Task: estimate the r2SCAN+rVV10 result for CdHfN2 [R-3m].
Answer: magnetic moment 0.00 μB per formula unit

Q: What does HSE06 hybrid DFT give for TlSbF6 [R-3m]?
A: The magnetic moment is 0.00 μB per formula unit.

Task: estimate the r2SCAN+rVV10 result for InTe [Fm-3m].
Answer: total magnetic moment per formula unit 0.00 μB

Q: What does r2SCANh give for HgCdSeS [R3m, rhombohedral]?
A: The total magnetic moment per formula unit is 0.00 μB.

Task: estimate the r2SCAN meta-GGA result for half-Heusler MgAuSn.
Answer: net magnetic moment 0.00 μB per formula unit

Task: estimate the GAM result for VNbO4 [C2/m, monoclinic] (remark: other calculations of this phase find no net moment).
Answer: magnetic moment 2.00 μB/formula unit

Q: What does r2SCAN meta-GGA give for Ba2SrSc2O6 [I4/mmm, tetragonal]?
A: The net moment is 0.00 μB per formula unit.

Task: estimate the r2SCAN meta-GGA result for Ba7CaO8 [Fm-3m, cubic].
Answer: magnetic moment per formula unit 0.00 μB

Q: What does r2SCAN meta-GGA give for KTaF6 (potassium hexafluorotantalate) [Fm-3m, cubic]?
A: The net moment is 0.00 μB/formula unit.

Task: estimate the r2SCAN meta-GGA result for Be2Ga2Te5 [C2, monoclinic].
Answer: net moment 0.00 μB/formula unit

Task: estimate the GGA-PBEsol result for DyFe2O6 [P-31m, trigonal].
Answer: magnetic moment 0.41 μB per formula unit

Q: What does r2SCAN meta-GGA give for RbAu [P42/nmc]?
A: The total spin moment is 0.00 μB/formula unit.

Task: estimate the r2SCAN meta-GGA result for TlTa8W6Si14N35 [P-6, hexagonal].
Answer: total spin moment 0.00 μB/formula unit

Q: What does r2SCAN+rVV10 give for FeCoPd2Ni5 [Cm, monoclinic] (remark: another spin order may be lower)?
A: The total magnetic moment is 9.23 μB/formula unit.

Q: What does r2SCAN+rVV10 give for orthorhombic ruthenium diboride?
A: The total magnetic moment is 0.00 μB per formula unit.

Q: What does r2SCAN meta-GGA give for LuZr2N3 [C2/m, monoclinic]?
A: The total spin moment is 0.00 μB per formula unit.

Task: estimate the GGA-PBE result for NiO [Fm-3m] (remark: other calculations of this phase find no net moment).
Answer: net moment 1.77 μB/formula unit

Task: estimate the GGA-PBE result for Sc3BiN [Pm-3m, cubic].
Answer: total magnetic moment per formula unit 0.00 μB

Task: estimate the r2SCAN+rVV10 result for Rb2CoMnS4 [Fddd, orthorhombic].
Answer: net magnetic moment per formula unit 0.00 μB

Task: estimate the r2SCAN+rVV10 result for Cs2CuCo(CN)6 [Fm-3m, cubic].
Answer: net magnetic moment 0.00 μB/formula unit

Task: estimate the r2SCAN meta-GGA result for ScIr5 [Cmmm, orthorhombic].
Answer: total spin moment 0.00 μB/formula unit

Task: estimate the r2SCAN+rVV10 result for Nb3Se2I4 [Cc].
Answer: total spin moment 0.00 μB/formula unit

Task: estimate the r2SCAN meta-GGA result for Ta2TcRhAs2 [P2_1/m, monoclinic].
Answer: total spin moment per formula unit 0.00 μB

Q: What does r2SCAN meta-GGA give for Rb2AgCrF6 [Fm-3m, cubic] (remark: other calculations of this phase find no net moment)?
A: The magnetic moment per formula unit is 3.0 μB.

Q: What does r2SCAN+rVV10 give for Bi5S7 [C2/m, monoclinic]?
A: The net magnetic moment is 0.00 μB/formula unit.

Task: estimate the r2SCAN meta-GGA result for LiCaZnSiC6 [P3m1, trigonal].
Answer: total spin moment 0.00 μB/formula unit

Q: What does r2SCAN meta-GGA give for Ba4Cu2Sc2O9 [Fmmm, orthorhombic]?
A: The total magnetic moment per formula unit is 0.00 μB.

Q: What does r2SCAN meta-GGA give for NaSr7Ir4Ta4O24 [P1, triclinic] (remark: the magnetic order is undecided)?
A: The magnetic moment per formula unit is 0.97 μB.

Q: What does r2SCAN+U+rVV10 give for Bi3Mn4O12(NO3) (bismuth manganese oxynitrate) [P312, trigonal]?
A: The total magnetic moment per formula unit is 0.00 μB.

Q: What does r2SCAN+rVV10 give for Pr3AlN [Pm-3m, cubic] (remark: 4f moments left out)?
A: The total spin moment is 0.00 μB per formula unit.

Task: estimate the r2SCAN meta-GGA result for BaBiF5 [P4/nmm, tetragonal].
Answer: total spin moment 0.00 μB/formula unit

Q: What does r2SCAN meta-GGA give for KLi3Np2S6 [C2/m]?
A: The net moment is 0.00 μB per formula unit.